[r2SCAN with HSE06's shift] amorphous As35Sb30Se35 (remark: a learned potential made the glass): index of refraction (n) for 1550 nm light = 4.175
[r2SCAN with HSE06's shift] melt-quenched amorphous As10Te78Se12 (at.%) (remark: a learned potential made the glass): index of refraction (n) for 1550 nm light = 4.607
[r2SCAN with HSE06's shift] amorphous Si11Te89 (remark: a learned potential made the glass): index of refraction (n) for 1550 nm light = 4.398
[r2SCAN with HSE06's shift] amorphous Ge22Se66S12 (remark: a learned potential made the glass): index of refraction (n) for 1550 nm light = 2.385
[r2SCAN with HSE06's shift] melt-quenched amorphous Ge25Sb39Te36 (at.%) (remark: a learned potential made the glass): index of refraction (n) for 1550 nm light = 5.269
[r2SCAN with HSE06's shift] amorphous Ge45Se55 (remark: a learned potential made the glass): index of refraction (n) for 1550 nm light = 3.099
[r2SCAN with HSE06's shift] amorphous As26Se46Te28 (remark: a learned potential made the glass): index of refraction (n) for 1550 nm light = 3.374
[r2SCAN with HSE06's shift] melt-quenched amorphous In7Ge5Sb14Se74 (at.%) (remark: a learned potential made the glass): index of refraction (n) for 1550 nm light = 2.919
[r2SCAN with HSE06's shift] melt-quenched amorphous As26Se74 (at.%) (remark: a learned potential made the glass): index of refraction (n) for 1550 nm light = 2.758
[r2SCAN with HSE06's shift] melt-quenched amorphous Ge31Sb16Se53 (at.%) (remark: a learned potential made the glass): index of refraction (n) for 1550 nm light = 3.411
[r2SCAN with HSE06's shift] amorphous Si18S51Se31 (remark: a learned potential made the glass): index of refraction (n) for 1550 nm light = 2.044